DFT results

## KFeGaF6 (#15)
r²SCAN+U results
ΔE_hull: 14 meV atom⁻¹
ρ_calc: 3.33 g/cc

## SnPb4Se5 (#166)
DFT-PBEsol results
mean atomic volume: 28 Å³ per atom